First-principles data

cubic diamond (C), +1.2% uniaxial strain along [111]
functional: PET-OMat-S (machine-learned potential)
strain energy E$_s$: 2.799 meV atom⁻¹
longitudinal stress in uniaxial tension (+) or compression (−): 13.09 GPa

RhCu$_2$In (space group No. 123), mercury at the indium position, 1 in 8
functional: BEEF-vdW
DOS within ~0.4 eV of E$_F$: 0.289 states/eV per atom

R$\bar{3}$m B$_{13}$C$_2$(01$\bar{1}$2)/R3c BiFeO$_3$(11$\bar{2}$0) interface
functional: r²SCAN+rVV10
shortest interatomic distance across the interface: 1.39 Å
interfacial dipole: 1.37 eV

LaRhPF (space group No. 129)
functional: r2SCAN
shear modulus: 72.5 GPa
E: 184 GPa
Poisson's ratio ν: 0.27
theoretical density: 7.18 g/cm³
inverse volume compressibility: 131 GPa
A^U: 0.26

GeSiSe$_3$ (space group No. 12), aluminum at the silicon position
functional: HSE06
remark: further charges may be stable
acceptor ionization energy (0/−): 0.11 eV
charge-state transition level (0/−) under the CBM: 1.43 eV

ZrSn$_2$ (space group No. 180)
functional: r2SCAN
ε″ (interband, 0.5 eV): 41
ε″ (interband, 0.75 eV): 27
ε″ (interband, 1 eV): 33
ε″ (interband, 1.25 eV): 27
ε″ (interband, 1.5 eV): 26
ε″ (interband, 2 eV): 23

SrCuAlGe$_2$ (space group No. 119)
functional: r2SCAN
E$_{form}$: -0.40 eV atom⁻¹

BaMgGa$_2$Si (space group No. 44)
functional: r2SCAN
ħω_p: 2.68 eV
RMS Fermi velocity: 5.45 ×10⁵ m/s
product of electrical resistivity ρ and carrier mean free path λ: 39.9 ×10⁻¹⁶ Ω m²
minimum plasma energy ħω_p: 2.14 eV
plasma frequency along the direction where it is highest: 3.18 eV
resistivity–mean free path product along the best axis: 29.7 ×10⁻¹⁶ Ω m²

TbCo₂B₂ (space group I4/mmm, no. 139)
functional: r2SCAN
bulk modulus B$_0$: 157 GPa

LiSrSb (space group No. 62)
functional: r²SCAN and r²SCAN+rVV10
static k value: 16.2

Y$_4$Fe$_2$InGe$_4$ (space group No. 12)
functional: r2SCAN
E$_{form}$: -0.72 eV atom⁻¹

Ca$_3$Th$_2$HfP$_6$ (space group No. 12)
functional: r2SCAN
calculated lowest direct energy gap with spin–orbit effects: 0.74 eV

LiNb3O8 (space group Cmcm)
functional: r2SCAN
electron effective mass along the a axis: 0.61 m_0
electron effective mass along the c axis: 0.94 m_0

SrGe3 (space group I4/mmm)
functional: r2SCAN
elastic constant C$_{11}$: 103 GPa
elastic constant C$_{12}$: 17.9 GPa
elastic constant C$_{13}$: 26.5 GPa
elastic constant C$_{33}$: 104 GPa
elastic constant C$_{44}$: 28.5 GPa
elastic constant C$_{66}$: 37.4 GPa

Ti$_4$WMn$_5$ (space group No. 123)
functional: PET-OMat-S (machine-learned potential)
Hill shear modulus: 71.96 GPa
Hill-averaged Young's modulus: 190.4 GPa
C$_{11}$: 332.1 GPa
C$_{12}$: 111.9 GPa
C$_{13}$: 103.4 GPa
C$_{33}$: 313.4 GPa

CaZnSi2O6 (space group C2/c)
functional: HSE06
calculated band gap: 6.04 eV